Simulation summary

orthorhombic Ba₂Ga₆O₁₁ (space group Pnnm, no. 58)
functional: r2SCAN + spin-orbit coupling
spin splitting ΔEVB: 0.00 meV
spin-splitting parameter α of the valence band: 0.00 eV Å
conduction-band spin splitting: 0.00 meV
spin-splitting coefficient α for conduction electrons: 0.00 eV Å

monoclinic Li₃AlH₆ (space group P2₁/c, no. 14)
functional: r2SCAN + spin-orbit coupling
spin splitting ΔEVB: 0.00 meV
spin-splitting parameter α of the valence band: 0.00 eV Å
conduction-band spin splitting: 0.00 meV
spin-splitting coefficient α for conduction electrons: 0.00 eV Å

orthorhombic C₇H₈S₃ (space group P2₁2₁2₁, no. 19)
functional: r2SCAN + spin-orbit coupling
spin splitting ΔEVB: 1 meV
conduction-band spin splitting: 1 meV

cubic Cs₂RbTlF₆ (space group Fm3̄m, no. 225)
functional: r2SCAN + spin-orbit coupling
spin splitting ΔEVB: 0.00 meV
spin-splitting parameter α of the valence band: 0.00 eV Å
conduction-band spin splitting: 0.00 meV
spin-splitting coefficient α for conduction electrons: 0.00 eV Å

PdAsS (space group Pbcn)
functional: r2SCAN + spin-orbit coupling
spin splitting ΔEVB: 0.00 meV
spin-splitting parameter α of the valence band: 0.00 eV Å
conduction-band spin splitting: 0.00 meV
spin-splitting coefficient α for conduction electrons: 0.00 eV Å

Na3GaP2 (space group Ibam)
functional: r2SCAN + spin-orbit coupling
spin splitting ΔEVB: 0.00 meV
spin-splitting parameter α of the valence band: 0.00 eV Å
conduction-band spin splitting: 0.00 meV
spin-splitting coefficient α for conduction electrons: 0.00 eV Å

moganite-type AlPO₄
functional: r2SCAN + spin-orbit coupling
spin splitting ΔEVB: 0.00 meV
spin-splitting parameter α of the valence band: 0.00 eV Å
conduction-band spin splitting: 0.00 meV
spin-splitting coefficient α for conduction electrons: 0.00 eV Å

NZP-type CaHf₄(PO₄)₆
functional: r2SCAN + spin-orbit coupling
spin splitting ΔEVB: 0.00 meV
spin-splitting parameter α of the valence band: 0.00 eV Å
conduction-band spin splitting: 0.00 meV
spin-splitting coefficient α for conduction electrons: 0.00 eV Å

orthorhombic Lu₂W₃O₁₂
functional: r2SCAN + spin-orbit coupling
spin splitting ΔEVB: 0.00 meV
spin-splitting parameter α of the valence band: 0.00 eV Å
conduction-band spin splitting: 0.00 meV
spin-splitting coefficient α for conduction electrons: 0.00 eV Å

orthorhombic Ca₂BN₂H (space group Pnma, no. 62)
functional: r2SCAN + spin-orbit coupling
spin splitting ΔEVB: 0.00 meV
spin-splitting parameter α of the valence band: 0.00 eV Å
conduction-band spin splitting: 0.00 meV
spin-splitting coefficient α for conduction electrons: 0.00 eV Å

tetragonal ordered SnTe₀.₂Se₀.₈ (space group I4, no. 79)
functional: r2SCAN + spin-orbit coupling
spin splitting ΔEVB: 130 meV
conduction-band spin splitting: 200 meV

Ba3Al2S6 (space group C2/c)
functional: r2SCAN + spin-orbit coupling
spin splitting ΔEVB: 0.00 meV
spin-splitting parameter α of the valence band: 0.00 eV Å
conduction-band spin splitting: 0.00 meV
spin-splitting coefficient α for conduction electrons: 0.00 eV Å

rhombohedral MoTeSe (space group R3m, no. 160)
functional: r2SCAN + spin-orbit coupling
spin splitting ΔEVB: 0.00 meV
spin-splitting parameter α of the valence band: 0.05 eV Å
conduction-band spin splitting: 19 meV

monoclinic KCu₃S₂ (space group C2/m, no. 12)
functional: r2SCAN + spin-orbit coupling
spin splitting ΔEVB: 0.00 meV
spin-splitting parameter α of the valence band: 0.00 eV Å
conduction-band spin splitting: 0.00 meV
spin-splitting coefficient α for conduction electrons: 0.00 eV Å

monoclinic C₁₃H₁₆N₂O₉ (space group P2₁, no. 4)
functional: r2SCAN + spin-orbit coupling
spin splitting ΔEVB: 0.00 meV
conduction-band spin splitting: 0.00 meV

C4H14F2N2O10P2U2 (space group P-1)
functional: r2SCAN + spin-orbit coupling
spin splitting ΔEVB: 0.00 meV
spin-splitting parameter α of the valence band: 0.00 eV Å
conduction-band spin splitting: 0.00 meV
spin-splitting coefficient α for conduction electrons: 0.00 eV Å

ZnSnGe2Cl8 (space group P-1)
functional: r2SCAN + spin-orbit coupling
spin splitting ΔEVB: 0.00 meV
spin-splitting parameter α of the valence band: 0.00 eV Å
conduction-band spin splitting: 0.00 meV
spin-splitting coefficient α for conduction electrons: 0.00 eV Å

Ba8As5F (space group I-4)
functional: r2SCAN + spin-orbit coupling
spin splitting ΔEVB: 0.00 meV
conduction-band spin splitting: 0.00 meV

tetragonal BaZrSe₂S (space group P4/mmm, no. 123)
functional: r2SCAN + spin-orbit coupling
spin splitting ΔEVB: 0.00 meV
spin-splitting parameter α of the valence band: 0.00 eV Å
spin-orbit split-off energy of the conduction band: 0.063 eV
conduction-band spin splitting: 0.00 meV
spin-splitting coefficient α for conduction electrons: 0.00 eV Å

hexagonal RbTaSi₃O₉ (space group P6̄c2, no. 188)
functional: r2SCAN + spin-orbit coupling
spin splitting ΔEVB: 0.00 meV
conduction-band spin splitting: 52 meV

triclinic C₁₂H₁₈NiO₄ (space group P1̄, no. 2)
functional: r2SCAN + spin-orbit coupling
spin splitting ΔEVB: 0.00 meV
spin-splitting parameter α of the valence band: 0.00 eV Å
conduction-band spin splitting: 0.00 meV
spin-splitting coefficient α for conduction electrons: 0.00 eV Å

orthorhombic SrAl₂S₄ (space group Fddd, no. 70)
functional: r2SCAN + spin-orbit coupling
spin splitting ΔEVB: 0.00 meV
spin-splitting parameter α of the valence band: 0.00 eV Å
conduction-band spin splitting: 0.00 meV
spin-splitting coefficient α for conduction electrons: 0.00 eV Å

C6H12Cl2GeSe2 (space group Cmc21)
functional: r2SCAN + spin-orbit coupling
spin splitting ΔEVB: 6 meV
conduction-band spin splitting: 22 meV
spin-splitting coefficient α for conduction electrons: 0.13 eV Å

triclinic C₁₄H₁₁ClO₂ (space group P1̄, no. 2)
functional: r2SCAN + spin-orbit coupling
spin splitting ΔEVB: 0.00 meV
spin-splitting parameter α of the valence band: 0.00 eV Å
conduction-band spin splitting: 0.00 meV
spin-splitting coefficient α for conduction electrons: 0.00 eV Å